Calculated properties

ZrHfO4 (Pban) was studied in MACE-MPA-0 (machine-learned potential), where its cell volume V (12 atoms) equals 138.5 Å³ and its volume per atom equals 11.54 Å³. Within r2SCAN meta-GGA, AuCuGe (Pnma) is found to have a conventional cell volume of 197.6 Å³ and a number of formula units Z of 4. Within r2SCAN meta-GGA, ZnCdS2 (R3m) is found to have a volume of the unit cell (hexagonal axes) of 268.7 Å³ and a number of formula units Z of 3. AgSb3 (R-3m) was studied in r2SCAN+rVV10, where its volume of the unit cell (hexagonal axes, 12 atoms) equals 310.6 Å³. Within r2SCANh, TiZrRa2O6 (R3m) is found to have a unit cell volume (hexagonal axes) of 424.5 Å³ and a number of formula units Z of 3. Within r2SCAN meta-GGA, Ta32PbSr7O88 (P312) is found to have a unit-cell volume of 1681 Å³ and a number of atoms in the cell of 128. fcc Al was studied in DFT (PBEsol), where its conventional cell volume equals 64.95 Å³, its number of atoms in the cell equals 4 and its volume per atom equals 16.24 Å³. NbSrRb5P4 (Cc) was studied in r2SCAN+rVV10, where its conventional cell volume equals 1471 Å³ and its number of atoms in the cell equals 44. HfMgO3 (Pc) was studied in r2SCAN meta-GGA, where its unit cell volume (80 atoms) equals 916.0 Å³ and its volume per atom equals 11.45 Å³. Within HISS, PdNb2Te4 (C2/m) is found to have a cell volume of 329.9 Å³ and a number of formula units Z of 2. RuCo3Cr12 (Fm-3) was studied in DFT (PBEsol), where its cell volume V (Z = 4) equals 718.2 Å³. Within MACE-MPA-0 (machine-learned potential), CoFe5Mn2 (P3m1) is found to have a unit-cell volume of 83.72 Å³ and a number of atoms in the cell of 8. Within r2SCAN+rVV10, MgNa4Br6 (Cc) is found to have a cell volume (Z = 4) of 1347 Å³. Within DFT (PBE), Zn2BaP2 (I4/mmm) is found to have a cell volume of 215.2 Å³ and a number of formula units Z of 2. melilite-type Be2LiNa2F7 was studied in r2SCAN meta-GGA, where its unit cell volume equals 271.9 Å³, its number of formula units Z equals 2 and its volume per atom equals 11.33 Å³. Within r2SCAN meta-GGA, VS3 (Ama2) is found to have a unit cell volume of 412.8 Å³ and a number of atoms in the cell of 16. YOBr (R-3m) was studied in optPBE-vdW, where its unit cell volume (hexagonal axes) equals 388.0 Å³, its number of formula units Z equals 6 and its volume per atom equals 21.56 Å³. IrCo2Ni (P3m1) was studied in DFT (PBE), where its cell volume (Z = 2) equals 97.05 Å³ and its volume per atom equals 12.13 Å³. Within r2SCAN meta-GGA, YGeTaO6 (P-31c) is found to have a unit cell volume (Z = 2) of 219.3 Å³. Within rev-vdW-DF2, BiSc2SbTe6 (Cm) is found to have a conventional cell volume of 640.8 Å³, a number of formula units Z of 2 and a volume per atom of 32.04 Å³. LaAgOTe (P3m1) was studied in DFT (PBE), where its unit cell volume equals 105.2 Å³ and its number of formula units Z equals 1. TiZrHf2S8 (P2/m) was studied in SevenNet-0+D3(BJ) (machine-learned potential), where its unit cell volume equals 247.9 Å³, its number of formula units Z equals 1 and its volume per atom equals 20.65 Å³. Within r2SCAN meta-GGA, Zn3SSeTe (Imm2) is found to have a unit cell volume (12 atoms) of 281.5 Å³. GaAu3ZnSe4 (Pm) was studied in r2SCAN+rVV10, where its unit cell volume (72 atoms) equals 1607 Å³ and its volume per atom equals 22.32 Å³. CsRbHgTe (I-4m2) was studied in DFT (PBEsol), where its volume of the unit cell (8 atoms) equals 323.0 Å³. PtCo (Pmma) was studied in MACE-MPA-0 (machine-learned potential), where its unit cell volume equals 53.88 Å³ and its number of atoms in the cell equals 4. Within DFT (PBE), InNiLi2 (F-43m) is found to have a conventional cell volume of 240.3 Å³ and a number of atoms in the cell of 16. Within SevenNet-l3i5+D3(BJ) (machine-learned potential), CdBr2 (P-3m1) is found to have a unit cell volume (Z = 3) of 261.6 Å³. Within r2SCAN meta-GGA, CuSeO3 (Pbca) is found to have a unit cell volume of 514.0 Å³, a number of atoms in the cell of 40 and a volume per atom of 12.85 Å³. Within r2SCAN+rVV10, BeCl2 (P-4m2) is found to have a unit cell volume of 58.20 Å³ and a number of atoms in the cell of 3. AlTlH4 (I-4m2) was studied in MACE-MPA-0 (machine-learned potential), where its conventional cell volume equals 179.7 Å³ and its number of formula units Z equals 2. Within rev-vdW-DF2, Bi2AsTe2SI3 (P3m1) is found to have a unit-cell volume (Z = 1) of 308.0 Å³.